Cl6GdLiRb2 (space group #225) by r2SCAN+rVV10 → energy above hull 16 meV/atom, cohesive energy 4.00 eV/atom, density 3.33 g/cm³
O9P3Y (space group #9) by HSE06 → calculated band gap 7.7 eV
Ti (space group #191), (10-10)-oriented surface, half a layer of Ti termination above Ti by r2SCAN → tensile surface stress averaged over directions 1.3 N/m
Cu7Si (space group #225) by r2SCAN → formation energy 0.0 eV per atom
BrCl2Tl3 (space group #71) by r2SCAN+rVV10 → electrons per atom (filled shells, Tl 6s) 1.9, band centre from the valence band top (filled shells, Tl 6s) -3.78 eV, electrons per atom (filled shells, Tl 6p) 0.8, electrons per atom (filled shells, Br 4p) 5.3, band centre from the valence band top (filled shells, Br 4p) -2.03 eV, electrons per atom (filled shells, Cl 3p) 5.4
Cu6Se8VW (space group #216) by r2SCAN → electron effective mass 2.90 electron masses
Th3P4-type Ce3S4 by r2SCAN → mean Bader basin volume (Ce) 20.1 Å³, mean Bader basin volume (S) 25.8 Å³
hexagonal Fe2Ge by r2SCAN (remark: doubtful; without LO-TO splitting) → highest zone-center phonon 273 cm⁻¹